Computed values

Mn1 Ni3 Sc2 (space group Cmmm)
functional: MS-B86bl
electronic DOS in a window of about ±0.2 eV centered on the Fermi energy: 0.686 states/eV per atom
near-E$_{F}$ spin polarization: -24.30 %
largest atomic spin magnetic moment: 3.688 μB